1. Y₈AsTe₄S₃ (space group R-3m, #166): r2SCAN+rVV10 V_zz at the As nucleus -0.46 ×10²¹ V/m², quadrupole asymmetry parameter for arsenic 0.00, modulus of the arsenic nuclear quadrupole coupling e²Qq/h 3.43 MHz, highest zero-field quadrupole resonance frequency of the As nuclei 1.72 MHz, V_zz at the S nucleus 0.58 ×10²¹ V/m², quadrupole asymmetry parameter for sulfur 0.36
2. Y₃HfBi₅ (space group P6₃/mcm, #193): r2SCAN+rVV10 small-sphere absorption in water over the 400–700 nm range 12 μm²/μm³, small-sphere absorption in water over the 700–1350 nm range 4.0 μm²/μm³
3. Nb₂F₁₃ (space group P-1, #2): r2SCAN+rVV10 E_above_hull 81 meV per atom, E_coh 4.30 eV/atom, calculated density 3.56 g/cc
4. Li2MnV(PO4)2F2 (space group P-1): r2SCAN+U maximum local magnetic moment 3.39 Bohr magnetons, saturation magnetisation μ_0M_s 0.00 T, E(lowest non-FM order) − E(FM) -3 meV per magnetic atom
5. Mg (0001) deposited on Al₂O₃ (0001) (corundum structure): r2SCAN+rVV10 (remark: this method failed its lab check) reversible work per unit area to separate the interface into two free surfaces 1.34 J/m², interfacial work of adhesion (bounded above by 2γ of the metal) 1.33 J/m², θ_c 0 deg
6. C₁₀H₂₂Cl₄Cu₂N₂ (space group P2₁/c, #14): r2SCAN+rVV10 n(C 2p) per atom summed over filled states 2.8, centroid of the occupied C 2p PDOS (E_VBM = 0) -6.28 eV, n(Cl 3p) per atom summed over filled states 5.6, centroid of the occupied Cl 3p PDOS (E_VBM = 0) -3.87 eV
7. LaScSe₃ (space group Pnma, #62): DFT (r2SCAN) formation enthalpy -2.18 eV/atom
8. BaMo0.5Zr0.5O3 (space group P4/mmm), random alloy: r2SCAN+U cell volume per atom 14.2 Å^3/atom
9. C₁₆H₁₆N₂O₄S (space group P2₁, #4): r2SCAN+rVV10 cell volume per atom 9.3 Å^3/atom
10. Ga₂TeSe₄ (space group I4/m, #87), T = 600 K: r2SCAN+rVV10 median heat-carrier MFP 26 nm, median group speed of heat-conducting phonon modes 1.9 km s⁻¹, median τ of heat-carrying phonons 12 ps
11. Ti₂Pt₃Zn₂ (space group R-3m, #166): DFT (r2SCAN) n(Ti 3d) per atom summed over filled states 2.9, centroid of the occupied Ti 3d PDOS (E_F = 0) -2.87 eV, n(Pt 5d) per atom summed over filled states 9.0, centroid of the occupied Pt 5d PDOS (E_F = 0) -4.28 eV, n(Zn 3d) per atom summed over filled states 10, centroid of the occupied Zn 3d PDOS (E_F = 0) -7.59 eV
12. InRh₂Te₃ (space group P-3m1, #164): DFT (r2SCAN) average QTAIM charge of In 0.70 e, average QTAIM charge of Rh -0.33 e, average QTAIM charge of Te -0.01 e
13. C₂₀H₁₆Cl₂O₄S₂ (space group P-1, #2): r2SCAN+rVV10 m_e* at 7° from [011] 3.9 mₑ, m_e* at 24° from [1−11] 19 mₑ, electron eff. mass (16° off the (100) normal) 32 mₑ
14. Ti₄LiAg (space group P4/mmm, #123): BEEF-vdW density of states within about 0.2 eV of the Fermi energy 0.905 states/eV per atom
15. rhombohedral Ba₃Nb₂O₈ (01-12) deposited on cubic BAs (110): r2SCAN+rVV10 work per unit area to separate the interface into two free surfaces 1.06 J/m², shortest distance across the interface 1.43 Å, interface dipole -1.57 eV
16. copper(I) tetrathiomolybdate (space group P-42m, #111), Ta_Mo defect: hybrid DFT (HSE06) trap level E_t − E_v (0/1-) 0.45 eV, trap depth E_c − E_t (0/1-) 1.38 eV
17. bcc V (110) on top of SiO₂ (110) [I-42d]: r2SCAN+rVV10 with HSE06 band edges (remark: this method failed a lab check: a barrier's change between two metals on one substrate) Schottky barrier to the conduction band 2.78 eV, Schottky barrier to the valence band 5.05 eV
18. Rh5Pd (space group P-3m1): N12 calculated band gap 0.00 eV
19. ScIrZnGa (space group F-43m, #216): DFT (r2SCAN) formation enthalpy -0.67 eV/atom
20. WIn₂SbO₈ (space group Cmmm, #65): DFT-LDA (remark: doubtful: it includes the strain energy of another functional's geometry) formation enthalpy -2.03 eV/atom
21. Ca₂(OH)₂BrCl (space group P3m1, #156): DFT (r2SCAN) average QTAIM charge of Ca 1.61 e, average QTAIM charge of O -1.37 e, average QTAIM charge of H 0.57 e, average QTAIM charge of Br -0.79 e, average QTAIM charge of Cl -0.82 e
22. YAgS₂ (space group P-42₁m, #113): SCAN+rVV10 cell volume per atom 21.6 Å^3/atom
23. L12 NbIr₃ (100) deposited on hexagonal MgTe (10-10), fit 2: r2SCAN+rVV10 shortest distance across the interface 2.59 Å, interface dipole -0.0766 eV
24. NiB (space group Cmcm): DFT (r2SCAN) formation enthalpy -0.24 eV/atom; vs measured: formation enthalpy -46.4 kJ/mol (orthorhombic, 298 K)